First-principles data

SrHfIr2Al (space group I-4m2) / PBEsol+SOC / volume of the conventional unit cell 203.4 Å³ / number of formula units Z 2
M'-yttrium tantalate (space group P2/c) / CHGNet 0.3.0 (machine-learned potential) / volume of the conventional unit cell 152.6 Å³ / number of atoms in the cell 12
baddeleyite (zirconia) / PBE+D3 / volume of the conventional unit cell (Z = 4) 141.5 Å³
HgIn2Se2Te2 (space group C2) / r2SCAN+rVV10 / volume of the conventional unit cell 447.5 Å³ / number of formula units Z 2
Ti2Bi (space group I4/mmm) / LDA / volume of the conventional unit cell 228.4 Å³ / number of atoms in the cell 12
Y3MoB7 (space group Cmcm) / r²SCAN / volume of the conventional unit cell 527.1 Å³ / number of atoms in the cell 44
Sr4Au4BiSb (space group P4/m) / r²SCAN / volume of the conventional unit cell 283.1 Å³ / number of formula units Z 1
layered LiRhO2 (space group R-3m) / PET-MAD-S 1.6 (machine-learned potential) / volume of the conventional unit cell (hexagonal axes) 111.9 Å³ / number of atoms in the cell 12 / volume per atom 9.324 Å³